Simulation summary

| crystal | space group | case | method | remark | result |
|---|---|---|---|---|---|
| Mn$_{5}$Ga$_{2}$Ge | I-4m2, No. 119 | -2% equibiaxial strain in (001) | PBEsol+DMFT | not the ground state | theoretical band gap 0.00 eV |
| Sr12Fe8O27 | P-1 | - | r2SCAN+U | - | Bader volume averaged over Sr sites 15.9 Å3; Bader volume averaged over Fe sites 7.2 Å3; Bader volume averaged over O sites 13.1 Å3 |